Fr4CsAgBi2 (space group R-3m) was studied in r2SCAN+rVV10, where its cell volume V (hexagonal axes, Z = 3) equals 1164 Å³. Within r²SCAN, YMgRh4Bi2 (space group P4/mmm) is found to have a cell volume V (Z = 1) of 143.6 Å³. Ga7AlAs8 (space group Pm) was studied in r²SCAN, where its cell volume V equals 364.3 Å³ and its number of formula units Z equals 1. Ba2TiTaO6 (space group P4/mmm) was studied in PW91, where its cell volume V (10 atoms) equals 136.1 Å³ and its volume per atom equals 13.61 Å³. Ta8Al (space group I4/mmm) was studied in PET-OMAD-S (machine-learned potential), where its cell volume V (18 atoms) equals 314.5 Å³. Within r²SCAN, CdSiH6 (space group R-3) is found to have a cell volume V (hexagonal axes, 24 atoms) of 226.8 Å³ and a volume per atom of 9.450 Å³. Within EAM (force field), Co2Ni3Cu2 (space group Cm) is found to have a cell volume V (Z = 2) of 157.1 Å³. Cs2Na12S7 (space group P-3) was studied in r²SCAN, where its cell volume V (Z = 1) equals 502.3 Å³.